Calculated properties

Q: What does DFT-PBEsol give for InS in Pnnm (remark: doubtful: it relaxed to a cell whose proportions differ from the given one's by over 8%)?
A: The volume of the unit cell (8 atoms) is 184.6 Å³.

Q: What does r2SCAN+rVV10 give for NaFeO2 in Pna21?
A: The unit cell volume is 212.5 Å³ and the number of atoms in the cell is 16.

Q: What does SG4 give for Ge3Ni4SiZr3 in Imm2?
A: The unit-cell volume (22 atoms) is 320.3 Å³.

Task: estimate the rigid-ion Morse (force field) result for GeMg2O6Ti in R3.
Answer: cell volume V (hexagonal axes, Z = 3) 307.3 Å³

Task: estimate the DFT-PBEsol result for AgCuIn8Ni2 in P422.
Answer: cell volume V (Z = 1) 230.6 Å³

Task: estimate the vdW-DF-cx result for O5SnW in I4mm.
Answer: conventional cell volume (14 atoms) 265.8 Å³ and volume per atom 18.98 Å³

Task: estimate the MACE-MPA-0 (machine-learned potential) result for Ge5PbSn2 in P3m1.
Answer: unit-cell volume 225.9 Å³ and number of formula units Z 1

Task: estimate the PET-MAD-S 1.6 (machine-learned potential) result for CsF5Sn2 in I4/mmm.
Answer: unit-cell volume (Z = 2) 297.9 Å³

Task: estimate the DFT-PBE result for Hg5Sn in R32.
Answer: unit cell volume (hexagonal axes) 482.0 Å³, number of formula units Z 3 and volume per atom 26.78 Å³

Q: What does rigid-ion Morse (force field) give for Ba3O7Ti2 in I4/mmm?
A: The volume of the conventional unit cell is 342.8 Å³ and the number of atoms in the cell is 24.

Q: What does DFT (r2SCAN) give for GaSi2Zr in I4/mmm?
A: The unit cell volume is 273.0 Å³ and the number of atoms in the cell is 16.

Q: What does DFT (r2SCAN) give for SrCoIrB2 in I-4m2?
A: The conventional cell volume (Z = 2) is 150.8 Å³.

Task: estimate the r2SCAN+rVV10 result for B2NdRh3 in P6/mmm.
Answer: unit cell volume (6 atoms) 79.98 Å³

Q: What does DFT-PBEsol give for Al2Au2CoMnTi2 in P-4m2 (remark: doubtful)?
A: The unit cell volume (Z = 1) is 113.0 Å³.

Task: estimate the EAM (force field) result for gamma-TiAl in P4/mmm.
Answer: volume of the unit cell 34.78 Å³, number of formula units Z 1 and volume per atom 17.39 Å³

Q: What does DFT (r2SCAN) give for Ga7Y3Zn2 in Cmmm?
A: The cell volume V is 459.6 Å³, the number of formula units Z is 2 and the volume per atom is 19.15 Å³.